Calculated properties

Al₂HfSc₄ in R-3m by DFT-r2SCAN -> per-atom electron population of the occupied Sc(3d) states 1.9, DOS-weighted average of E − EF over occupied Sc 3d states -1.21 eV, per-atom electron population of the occupied Hf(5d) states 3.1, DOS-weighted average of E − EF over occupied Hf 5d states -1.45 eV, per-atom electron population of the occupied Al(3p) states 2.7, DOS-weighted average of E − EF over occupied Al 3p states -2.06 eV
thiospinel Cr₂MnS₄ by DFT-r2SCAN -> B/G 2.38, longitudinal sound velocity vL 6.10 km s⁻¹, transverse speed of sound 3.16 km s⁻¹, mean acoustic wave velocity 3.54 km s⁻¹, T_Debye 399 K, minimal lattice thermal conductivity (k_min) 0.99 W/m-K
RbLi2Au2Sb2 in R-3m by r2SCAN+rVV10 -> principal EFG component Vzz at the Rb site -1.62 ×10²¹ V/m², rubidium electric field gradient (EFG) asymmetry parameter 0.00, absolute value of the nuclear quadrupole coupling constant of rubidium 5.23 MHz, highest zero-field quadrupole resonance frequency of the Rb nuclei 2.61 MHz, principal EFG component Vzz at the Li site 0.02 ×10²¹ V/m², principal EFG component Vzz at the Sb site -26.3 ×10²¹ V/m²
Pb₅SSe₄ in C2/m, +1% biaxial strain in the (001) plane by DFT-HSE06 -> maximum first-shell S–neighbour separation r_max 3.035 Å, strain perpendicular to the (001) plane -0.666 %
GaMg₂AgS₄ in I-42m, silver monovacancy (VAg) by r2SCAN with HSE06 band edges (remark: further charges may be stable) -> number of singly occupied orbitals in the 0 charge state 1, number of singly occupied orbitals in the -1 charge state 0.00
TbPdTl in P-62m, interstitial H by DFT-r2SCAN (remark: 4f moments left out) -> single-atom hydrogen binding energy in the host 0.40 eV, volume change on inserting one H atom 3.5 Å^3, change in total magnetic moment of the cell on adding one H atom 0.00 μ_B
amorphous Ti61Ge39 oxide by DFT-r2SCAN (remark: a learned potential made the glass) -> static dielectric constant 18.2
MgCd2Hg2S5 in Imm2 by MACE-MPA-0 (machine-learned potential) -> bulk modulus B 50 GPa
GaMnCu₂Te₄ in I-42m by r2SCAN+rVV10 -> volume 27 Å³ per atom
PtRh₂Mg₆ in P-3m1, -1% biaxial strain in the (0001) plane by DFT-PBEsol -> average DOS within approximately ±0.2 eV of the Fermi level 0.291 states/eV per atom, strain energy per atom 2.125 meV per atom, average in-plane stress (tensile positive) -2.084 GPa
Au₁₁CaSi in C2/m by DFT-r2SCAN -> ε2^inter(0.5 eV) 105, ε2^inter(0.75 eV) 63, ε2^inter(1 eV) 41, ε2^inter(1.25 eV) 31, ε2^inter(1.5 eV) 22, ε2^inter(2 eV) 12
KCeAuS3 in Cmcm by r2SCAN+rVV10 shifted to the HSE06 gap -> refractive index in the long-wavelength limit 2.61, optical dielectric constant 6.80, index of refraction at 589 nm 3.47, birefringence Δn at long wavelengths 0.445, birefringence at a wavelength of 589 nm 1.325, threshold energy for direct absorption of 1 per micrometer 2.06 eV
Cr₂Sc₂C₃ in C2/m by DFT-r2SCAN -> average volume of scandium atoms by Bader partitioning 10.3 Å^3, average volume of chromium atoms by Bader partitioning 11.2 Å^3, average volume of carbon atoms by Bader partitioning 13.3 Å^3
Cu₂SrCs₂H₆ in R-3m by DFT-r2SCAN -> electron effective mass 1.60 m₀
Ag₇Ir in Fm-3m, -1.5% biaxial strain in the (001) plane by DFT-HSE06 -> lowest ω_opt(Γ) (< 0 if imaginary) 69.54 cm⁻¹
K10O3I4 in I4/mmm by r2SCAN+rVV10 -> volume 31 Å³ per atom